Calculated properties

- AlₓGa₁₋ₓN (x = 0.1875)/In₀.₁₈₇₅Al₀.₀₆₂₅Ga₀.₇₅N heterojunction, strained to Al₀.₁₈₇₅Ga₀.₈₁₂₅N (101̄0): HSE06 + spin-orbit coupling (remark: this method failed a lab check: barrier for holes) valence band offset ΔE_v (positive if lower in In₀.₁₈₇₅Al₀.₀₆₂₅Ga₀.₇₅N) -0.279 eV
- KₓNa₁₋ₓTaO₃ (x = 0.5)/Sr₀.₅Ca₀.₅Sn₀.₂₅Ge₀.₇₅O₃ heterojunction, strained to K₀.₅Na₀.₅TaO₃ (001): a dielectric-dependent hybrid + spin-orbit coupling valence band offset ΔE_v (positive if lower in Sr₀.₅Ca₀.₅Sn₀.₂₅Ge₀.₇₅O₃) -0.082 eV, calculated band gap E_g of K₀.₅Na₀.₅TaO₃ 3.946 eV, calculated band gap E_g of Sr₀.₅Ca₀.₅Sn₀.₂₅Ge₀.₇₅O₃ 3.481 eV
- β-Al₀.₇₅In₀.₅Ga₀.₇₅O₃/β-Ga₂O₃ heterojunction, strained to β-Ga₂O₃ (010): a dielectric-dependent hybrid + spin-orbit coupling (remark: this method failed a lab check: barrier for holes) valence band offset ΔE_v (positive if lower in β-Ga₂O₃) 0.0537 eV
- SrSnO₃/BaₓPb₁₋ₓSnO₃ (x = 0.5) heterojunction, strained to PrScO₃ (001): a dielectric-dependent hybrid + spin-orbit coupling valence band offset ΔE_v (positive if lower in Ba₀.₅Pb₀.₅SnO₃) -0.675 eV, calculated band gap E_g of SrSnO₃ 4.331 eV, calculated band gap E_g of Ba₀.₅Pb₀.₅SnO₃ 3.124 eV
- ZnₓMg₁₋ₓSe (x = 0.75)/Ge heterojunction, strained to Ge (110): HSE06 + spin-orbit coupling valence band offset ΔE_v (positive if lower in Ge) -1.714 eV, calculated band gap E_g of Zn₀.₇₅Mg₀.₂₅Se 2.550 eV, calculated band gap E_g of Ge 0.716 eV
- PbZrO₃/LaScO₃ heterojunction, strained to PbZrO₃ (001): a dielectric-dependent hybrid + spin-orbit coupling valence band offset ΔE_v (positive if lower in LaScO₃) 0.754 eV, calculated band gap E_g of PbZrO₃ 3.495 eV, calculated band gap E_g of LaScO₃ 6.038 eV
- GaAs/ZnSe heterojunction, strained to Ge (110): HSE06 + spin-orbit coupling valence band offset ΔE_v (positive if lower in ZnSe) 0.956 eV, calculated band gap E_g of GaAs 1.306 eV, calculated band gap E_g of ZnSe 2.319 eV [experiment: the interface of GaAs with ZnSe: valence band offset = 0.95 eV (GaAs's edge is the higher)]
- MgS0.3125Se0.6875/AlAs0.5625Sb0.4375 on InP(110): HSE06 + spin-orbit coupling valence band offset ΔE_v (positive if lower in AlAs₀.₅₆₂₅Sb₀.₄₃₇₅) -2.149 eV, calculated band gap E_g of MgS₀.₃₁₂₅Se₀.₆₈₇₅ 3.611 eV, calculated band gap E_g of AlAs₀.₅₆₂₅Sb₀.₄₃₇₅ 1.565 eV
- YScO₃/CaZrO₃ heterojunction, strained to SrTiO₃ (001): a dielectric-dependent hybrid + spin-orbit coupling valence band offset ΔE_v (positive if lower in CaZrO₃) 0.547 eV, calculated band gap E_g of YScO₃ 6.835 eV, calculated band gap E_g of CaZrO₃ 6.229 eV
- InₓAl₁₋ₓP (x = 0.4375)/InₓAl₁₋ₓP (x = 0.125) heterojunction, strained to GaAs (001): HSE06 + spin-orbit coupling valence band offset ΔE_v (positive if lower in In₀.₁₂₅Al₀.₈₇₅P) 0.034 eV, calculated band gap E_g of In₀.₄₃₇₅Al₀.₅₆₂₅P 2.177 eV, calculated band gap E_g of In₀.₁₂₅Al₀.₈₇₅P 1.949 eV
- BaHf0.5Ti0.5O3/PbZr0.25Hf0.75O3 on BaHf0.5Ti0.5O3(001): a dielectric-dependent hybrid + spin-orbit coupling valence band offset ΔE_v (positive if lower in PbZr₀.₂₅Hf₀.₇₅O₃) -0.820 eV, calculated band gap E_g of BaHf₀.₅Ti₀.₅O₃ 4.217 eV, calculated band gap E_g of PbZr₀.₂₅Hf₀.₇₅O₃ 3.567 eV
- La₀.₅Y₀.₅Sc₀.₅In₀.₅O₃/SrHfO₃ heterojunction, strained to SrHfO₃ (001): a dielectric-dependent hybrid + spin-orbit coupling valence band offset ΔE_v (positive if lower in SrHfO₃) 0.492 eV, calculated band gap E_g of La₀.₅Y₀.₅Sc₀.₅In₀.₅O₃ 6.233 eV, calculated band gap E_g of SrHfO₃ 6.437 eV